Simulation summary

## Ba2Y(CO3)2F3 (No. 60), N_O, 8d site (0.2, 0.12, 0.86)
r2SCAN with HSE06 band edges results
ε(1+/0) − E_v: 1.14 eV
E_c − ε(1+/0): 6.22 eV
ε(0/1-) − E_v: 3.10 eV
E_c − ε(0/1-): 4.26 eV

## Ga5NAs2Sb2 (R3m)
r2SCAN+SOC results
mean density of states in a window of roughly ±0.2 eV centred on E_F: 0.108 states/eV per atom

## NiInZrS3 (No. 2)
DFT (r2SCAN) results
3p orbital population per S atom (occupied states): 4.6
occupied S 3p band center relative to the Fermi level: -3.84 eV

## C5H6N4O3 (No. 14)
r2SCAN+rVV10 shifted to the HSE06 gap results
lowest photon energy with direct absorption coefficient α_dir ≥ 1 μm⁻¹: 3.14 eV
theoretical onset–gap separation (E_onset − E_gap): 0.11 eV
lowest photon energy with direct absorption coefficient α_dir ≥ 10 μm⁻¹: 4.28 eV
α at 589 nm (direct transitions only): 0.00 per μm
photovoltaic efficiency limit of a 0.5 μm film from direct optical transitions: 2.6 %

## K3LiOs2O9 (P63/mmc)
DFT (r2SCAN) results
magnetic moment: 0.13 μB/atom

## Cu3BN (P-3m1)
DFT (r2SCAN) results
mass density: 6.59 g/cm³
energy relative to competing phases: 52 meV/atom
E_coh per atom: 5.03 eV/atom
electronic density of states at the Fermi level N(E_F): 0.18 per eV per atom

## C4H6N4O (No. 14)
r2SCAN+rVV10 results
hull distance: 61 meV/atom
E_coh per atom: 4.78 eV/atom
mass density: 1.73 g/cm³

## Hf(AsO4)F (No. 12)
DFT (r2SCAN) results
rms vibrational amplitude of Hf in the a direction at 298 K: 0.062 angstrom
r.m.s. amplitude of vibration of hafnium parallel to the b axis at 298 K: 0.059 angstrom
rms displacement of Hf along c at 298 K: 0.067 angstrom
rms vibrational amplitude of As in the a direction at 298 K: 0.060 angstrom
r.m.s. amplitude of vibration of arsenic parallel to the b axis at 298 K: 0.066 angstrom
rms displacement of As along c at 298 K: 0.057 angstrom

## Ta4C3 (No. 160)
DFT (r2SCAN) results
optical absorption per unit volume of a small spherical particle in water between 400 and 700 nm: 13 μm²/μm³
optical absorption per unit volume of a small spherical particle in water between 700 and 1350 nm: 3.9 μm²/μm³

## Nb5Al3 (No. 140)
DFT (r2SCAN) results
mean Bader atomic volume of niobium: 18.2 Å^3

## BiSb3Te6 (R-3m), F on Te's site, site 18h at 0.16 0.84 0.12
r2SCAN+rVV10 with HSE06 band edges results
remark: further charges may be stable
ZPL energy for electron capture by the 0 charge state: 0.29 eV
structural relaxation energy after a defect of charge 0 captures an electron: 0.34 eV
average phonon energy ⟨ħω⟩ for electron trapping at a defect of charge 0: 10 meV
lower bound to the Huang-Rhys S factor for electron capture at a centre in charge state 0: 35.2
classical electron capture barrier for charge state 0: 0.00 eV

## Ag2Bi2O2SeS (No. 99)
r2SCAN shifted to the HSE06 gap with spin–orbit coupling results
theoretical onset–gap separation (E_onset − E_gap): 0.40 eV
lowest photon energy with direct absorption coefficient α_dir ≥ 10 μm⁻¹: 1.96 eV
α at 589 nm (direct transitions only): 16 per μm
photovoltaic efficiency limit of a 0.5 μm film from direct optical transitions: 21.0 %

## amorphous In64Zn23W13 oxide
r2SCAN+rVV10 results
remark: a learned potential made the glass; this method failed its lab check; its conductivities tend to be low
AF thermal conductivity at 100 K: 0.418 W/m-K
AF thermal conductivity at 150 K: 0.544 W/m-K
AF thermal conductivity at 200 K: 0.631 W/m-K
AF thermal conductivity at 250 K: 0.690 W/m-K
AF thermal conductivity at 400 K: 0.781 W/m-K
AF thermal conductivity at 500 K: 0.808 W/m-K

## Cr2B (No. 140)
DFT (PBEsol) results
remark: doubtful: two programs disagree under PBEsol
absorption index k at 589 nm: 3.876

## CsAcCdTe3 (Cmcm)
r2SCAN+rVV10 results
volume: 41.2 A^3/atom

## InAlSe2Te (No. 8), ε_biax = +1.6% in the (001) plane, all other strains zero
r2SCAN+D3(BJ) results
remark: without LO-TO splitting
highest Γ-point phonon frequency: 313 1/cm